First-principles data

compound, space group, case, functional, remark, result, lab value
ZnZrS2Cl2, P-3m1, -, r2SCAN+D4, -, "electron density-of-states effective mass 3.44 mₑ; smallest splitting between the lowest and next conduction bands near the conduction band minimum 2.23 eV; lightest principal electron mass 0.49 mₑ; energy of the next band above the CBM at the same k-point, relative to the CBM 2.33 eV; density of states effective mass of holes mdh 1.80 mₑ; smallest energy separation to the next band among states near the valence band maximum 0.00 eV", -
K3Ba3AsP2, "Cmcm, #63", -, r²SCAN, -, optical dielectric constant 6.94, -
InOI (indium oxide iodide), "Pmmn, #59", -, "r2SCAN+rVV10, averaged at 300 K", -, direction-averaged hole mass 0.96 mₑ, -
Li2GeO3 (lithium metagermanate), "C2/c, #15", -, r²SCAN, -, mass density 4.45 g/cm3; energy relative to competing phases -42 meV per atom; energy of cohesion 4.73 eV per atom, "Li2GeO3 (orthorhombic, Cmc21): density = 3.53 g/cm³"
ErTaO4 (erbium orthotantalate), "I41/a, #88", -, r²SCAN, 4f moments left out, magnetization M 0.0 Bohr magnetons per atom, -
Fe3Ni3Si2, R3m, -, r²SCAN, -, bulk modulus B0 209 GPa, -
hcp Ag, P63/mmc, started as hcp, r²SCAN, -, electron-phonon resistivity at 300 K 2 μΩ cm, "Ag (Fm-3m): resistivity = 1.61 μΩ cm (298 K, high purity)"
ThRuSi, P4/nmm, -, r²SCAN, -, mass density 9.72 g/cm3; energy of cohesion 6.50 eV per atom; total DOS at the Fermi energy 0.418 per eV per atom, -
monoclinic silver antimony disulfide, "C2/c, #15", -, r²SCAN, -, mass density 5.03 g/cm3; energy relative to competing phases -10 meV per atom; energy of cohesion 3.09 eV per atom, "density = 5.29 g/cm³ (miargyrite, calculated from X-ray cell)"
LaIn3, Pm-3m, -, PET-OMAD-S (machine-learned potential), without LO-TO splitting, ω_max(Γ) 138 cm⁻¹, -
NaScS2, "Fd-3m, #227", "temperature: 300, bands: hse06, carriers: holes, doping: 19", "AMSET (r2SCAN's bands fitted to HSE06's, with spin-orbit coupling)", -, "polar optical phonon (POP) fraction of intrinsic hole scattering at 300 K 82 %; Fröhlich scattering rate for holes in the pristine material at 300 K 99.1 per ps; p-type Seebeck coefficient S (10¹⁹ cm⁻³, 300 K, AMSET) 355 μV/K", -
BaCo4SnO7, "I-4, #82", "double counting: following, kelvin: 600", PBEsol+DMFT at 600 K, -, "percentage of magnetic-ion-derived states at the poorer edge of the DMFT gap Eg, reported as 0 if Eg is zero or set by a wide band 0.0 %", -